| Compound | Symmetry | Case | Method | Remark | Result |
|---|---|---|---|---|---|
| orthorhombic TaLu2LiO6 | No. 31 | - | DFT (r2SCAN) | - | G 64 GPa; tensile modulus 167 GPa |
| tetragonal BiLaS | No. 139 | - | r2SCAN+rVV10 | - | wavelength of the dip in reflectivity 480 nm; R at the reflectance dip 31 % |
| orthorhombic GaLa3O6 | No. 36 | - | r2SCAN's bands fitted to HSE06's (with spin-orbit coupling) | - | SOC-included HSE06 gap of the input bands 5.47 eV |
| monoclinic Zn3NaF7 | No. 15 | - | hybrid DFT (HSE06) | - | calculated band-gap energy 5.31 eV |
| tetragonal Ga4IrRu2 | No. 139 | - | DFT (r2SCAN) | - | bulk modulus B 195 GPa |
| La3Zn4Ge4 | Immm | - | DFT (r2SCAN) | - | atomic volume 21.3 Å³ per atom |
| trigonal Bi2SrO6 | No. 162 | +4.5% biaxial strain in the (10-10) plane | DD-RSH-CAM+SOC | - | calculated min. direct gap 4.143 eV |
| tetragonal MgGeP2 (magnesium germanium diphosphide) | No. 122 | P-site O | r2SCAN with HSE06 band edges | - | number of singly occupied orbitals in the +1 charge state 0.00; number of singly occupied orbitals in the 0 charge state 1; number of singly occupied orbitals in the -1 charge state 0.00 |
| orthorhombic Al2O2Se | No. 36 | - | r2SCAN+rVV10 | - | bulk modulus B 76 GPa |
| monoclinic AuLa3C | No. 12 | - | DFT (r2SCAN) | - | ΔH_f -0.46 eV/atom |
| cubic Ga12FeSc4 | No. 229 | - | DFT (r2SCAN) | - | ΔH_f -0.48 eV/atom |
| (010) monoclinic TaMnLaSrO6 surface | No. 7 | terminated by O over O, from the bulk band edges | hybrid DFT (HSE06) | - | conduction band minimum below the vacuum level 1.67 eV |
| monoclinic Rh3Co3Mo2 | No. 6 | - | DFT (r2SCAN) | - | average Bader volume per Mo atom 12.9 Å^3; average Bader volume per Co atom 11.0 Å^3; average Bader volume per Rh atom 15.0 Å^3 |
| TbZnSbO | P4/nmm | - | Boltzmann equation in r2SCAN | - | fraction of the phonon thermal conductivity carried by interband tunneling at 300 K (r2SCAN BTE) 5.58 %; max/min LTC anisotropy at 300 K (DFT-r2SCAN + BTE) 2.14; worst-direction phonon thermal conductivity k_ph at 300 K (Boltzmann transport, r2SCAN) 1.53 W m-1 K-1; mean relative spectral width of the phonon modes at 300 K from Boltzmann transport theory at the r²SCAN level 3.20 %; r2SCAN direction-averaged lattice thermal conductivity κ_L at 300 K 2.7 W m-1 K-1 |
| CuZnInSe3 | Cm | on the lattice of CuZnGaSe3 | hybrid DFT (HSE06) | - | calculated min. direct gap 0.647 eV |
| LaSi2 on InAs(001) | - | - | r2SCAN with HSE06 band edges | this method failed a lab check: a barrier's change between two contacts on one III–V crystal; this method failed a lab check: a barrier's change between two nitrides or other such compounds on Si or Ge | Φ_Bn -0.624 eV; Φ_Bp 0.873 eV |
| orthorhombic Pu2OBr8 | No. 71 | - | hybrid DFT (HSE06) | - | calculated band-gap energy 1.14 eV |
| orthorhombic RhW3Ta4 | No. 47 | - | DFT (r2SCAN) | - | electronic density of states N(E_F) with SO coupling 0.53 per eV per atom; binding energy per atom relative to free atoms (SOC included) 7.48 eV/atom |
| monoclinic MnLiP2S6 | No. 5 | - | r2SCAN+rVV10 | - | m*_DOS,h 2.3 m0; effective density of states in the valence band at 300 K 8.5e+19 cm⁻³; E(VB) − E(VB−1) in the spin channel of the valence-band maximum 0.76 eV |
| triclinic AuBiTl2Br6 | No. 1 | - | r2SCAN+rVV10 | - | electron density-of-states effective mass 1.1 m0; CB effective density of states at 300 K 2.7e+19 cm⁻³; ΔE to next CB 0.62 eV; hole effective mass m_p* 1.5 m0; m*_DOS,h 3.1 m0; effective density of states in the valence band at 300 K 1.3e+20 cm⁻³ |
| orthorhombic Ga4CaSr | No. 71 | - | DFT (r2SCAN) | - | maximum ρλ over the transport axes 28.2 ×10⁻¹⁶ Ω m² |
| orthorhombic PdCaBa | No. 51 | - | r2SCAN+rVV10 | - | Pd–Pd nearest-neighbor distance 2.90 Å; NN Ca–Pd separation 3.00 Å; NN Ba–Pd separation 3.19 Å |
| orthorhombic CrSrCsF6 | No. 74 | - | r2SCAN+U shifted to the HSE06 gap | - | index of refraction for a-polarized light (589 nm) 1.47; refractive index along the b axis at 589 nm 1.50; refractive index at 589 nm for light polarized along c 1.50 |
| (221) cubic Sn7Ir4Ge surface | No. 215 | - | DFT (r2SCAN) | - | surface energy γ 0.92 J/m2 |
| rhombohedral GaIn2Au4Ba | No. 166 | - | DFT (r2SCAN) | - | absolute value of eQV_zz/h at the indium nucleus 109 MHz; highest In NQR frequency 18.1 MHz; EFG tensor eigenvalue V_zz for Ga 2.58 ×10²¹ V/m²; EFG asymmetry parameter η at the Ga site 0.00; absolute value of eQV_zz/h at the gallium nucleus 10.7 MHz; highest Ga NQR frequency 5.33 MHz |
| Co2V2O5(SeO3)2 | P21/m | - | r2SCAN+U | - | maximum sphere-projected spin moment 2.62 μB; total energy of the lowest non-AM ordering minus that of the lowest AM ordering -1.0 meV per magnetic atom |
| Pm-3m FeRh(110)/Pm-3m BaNbO3(110) | - | - | r2SCAN+rVV10 | - | work of separation 2.00 J/m2; minimum atom–atom distance between film and substrate 1.89 Å |
| SrMgP3O2N5 | P21/c | Sr vacancy | r2SCAN with HSE06 band edges | - | E_ZPL (electron capture, initial charge -1) 4.07 eV; E_rel (e⁻ capture at q = -1) 0.82 eV; average phonon energy ⟨ħω⟩ for electron trapping at a defect of charge -1 104 meV; HR factor S, lower limit (e⁻ capture, charge state -1) 7.9; configuration-coordinate crossing-point barrier for electron capture by the -1 charge state 3.18 eV; PL peak position for radiative electron capture by the -1 charge state 3.24 eV |
| orthorhombic BeCu2SiTe4 | No. 31 | - | HSE06+D3 | - | ΔH_f -0.19 eV/atom |
| monoclinic AuTe2Br | No. 8 | - | r2SCAN+rVV10 | - | 4p-projected electron count per Br site in the occupied bands 5.5; centroid of the occupied Br 4p PDOS (E_F = 0) -2.62 eV |
| monoclinic Cu6Ba3SiGe2 | No. 12 | +0.75% biaxial strain in the (001) plane | DFT (r2SCAN) | doubtful | strain energy 1.460 meV per atom |
| SbSF | Pnma | - | rVV10 | - | ΔH_f -1.27 eV/atom |